Task: estimate the r²SCAN result for B2 TiRh (Pm-3m).
Answer: absorptive part of the interband relative permittivity at 3 eV 20 and absorptive part of the interband relative permittivity at 5 eV 13

Task: estimate the r²SCAN result for ZrPt (Pnma, orthorhombic).
Answer: occupation n_4d per Zr atom 3.0, occupied Zr 4d band center relative to the Fermi level -2.75 eV, occupation n_5d per Pt atom 8.8 and occupied Pt 5d band center relative to the Fermi level -4.10 eV